r²SCAN run on VRhZn [P4/nmm], (100) surface, ending in half a plane of VRhZn over VRhZn finished: isotropic part of the surface stress tensor (positive for tension) = 3.8 N/m
r2SCAN+U run on MnTaO4 (manganese tantalum oxide) [P-1] finished: bulk-to-shear modulus ratio = 2.18, v_l = 6.17 km s⁻¹, transverse speed of sound = 3.29 km s⁻¹, v_m = 3.68 km s⁻¹, Debye temperature (Θ_D) = 491 K, minimal lattice thermal conductivity (k_min) = 1.4 W/(m·K)
PET-OMAD-S+D3(BJ) (machine-learned potential) run on InAl4As2Sb3 [Cm], -1% [010] uniaxial strain (remark: without LO-TO splitting) finished: maximum zone-center phonon frequency (no LO-TO splitting) = 353 1/cm
HSE run on delafossite copper indium oxide [R-3m], Sn substitutional on In finished: (+/0) CTL above the VBM = 1.59 eV, (+/0) CTL below the CBM = 0.10 eV
r²SCAN run on polar orthorhombic hafnium(IV) oxide, Ru interstitial migration, 2+ charge state finished: migration energy along [0 0 1] = 3.60 eV, upper limit on E_mig for (0 1 0) in-plane diffusion = 4.07 eV, migration barrier ΔE_m in all three dimensions (upper limit) = 4.83 eV
HSE run on Hf2Zr3Sb3 [P63/mcm] finished: N(E) within ~0.4 eV of E_F = 0.693 states/eV per atom
revPBE run on SbF3 [Ama2] finished: formation energy = -2.25 eV atom⁻¹ [lab value: formation enthalpy = -907 kJ/mol]
r2SCAN+SOC run on C4H14MgN2O10P2 [P21] finished: spin splitting of the valence band = 0.00 meV, conduction-electron spin splitting = 0.00 meV
HSE run on orthorhombic yttrium(III) fluoride [Pnma], H in an interstitial position finished: (+/−) CTL above the VBM = 6.60 eV, (+/−) CTL below the CBM = 3.64 eV
GGA-PBEsol run on In2AlGaS2TeSe [Pm] finished: formation energy = -0.48 eV atom⁻¹
r2SCAN with HSE06 band edges run on calcium scandium oxide [Cmcm], Cl substitutional on O, 4c site (0, 0.45, 0.25), most favorable growth conditions for this defect (remark: further charges may be stable) finished: ΔH_f (E_F = E_VBM + E_g/2) = 0.17 eV
r2SCAN+rVV10 with HSE06 band edges run on ordered SrSe0.25S0.75 [C2/m], interstitial Sr, growth conditions most conducive to defect formation (remark: further charges may be stable) finished: ΔH_f (E_F = E_VBM + E_g/2) = 2.06 eV